C<sub>8</sub>H<sub>13</sub>N<sub>3</sub>O<sub>5</sub> [P2<sub>1</sub>] by r2SCAN+rVV10 => energy above the hull (EAH) 217 meV per atom, cohesive energy 4.58 eV/atom, D<sub>calc</sub> 1.58 g/cm^3
olivine lithium nickel phosphate by r2SCAN+U => ⟨V<sub>Bader</sub>⟩(Li) 3.0 Å³, ⟨V<sub>Bader</sub>⟩(Ni) 9.1 Å³, ⟨V<sub>Bader</sub>⟩(P) 2.8 Å³, ⟨V<sub>Bader</sub>⟩(O) 13.4 Å³